| compound | symmetry | system | method | result |
|---|---|---|---|---|
| Co2Ni2B | Ibam | - | r2SCAN meta-GGA | D_calc 8.53 g/cm^3; cohesive energy 5.01 eV/atom; density of states at the Fermi level 0.743 per eV per atom |
| RbAuBr3 | C2/m | - | r²SCAN+rVV10 | D_calc 5.35 g/cm^3; cohesive energy 2.78 eV/atom |
| Li2CN2 | I4/mmm | ε_biax = +3% in the (001) plane, all other strains zero | PET-MAD-S 1.6 (machine-learned potential) | E(ε) − E(0) 5.787 meV/atom; mean in-plane stress (negative in compression) 2.505 GPa |
| B2 VRu | Pm-3m | nonmagnetic calculation | r2SCAN meta-GGA | shear modulus G 86 GPa; elastic modulus 234 GPa |
| Ru2GaAl2 | I4/mmm | - | DFT (PBEsol) | electrical resistivity of a square nanowire 8 nm wide at 300 K 16.9 μΩ-cm |
| TiPtCu | I4mm | - | r2SCAN meta-GGA | K0 190 GPa |
| MgIn2F4 | I4/mmm | - | r2SCAN meta-GGA | average volume per atom 16.5 A^3/atom |
| PbF4 | I4/mmm | sheet, 2 layers | PET-OMAD-S+D3(BJ) (machine-learned potential) | cleaving energy 0.28 J m-2 |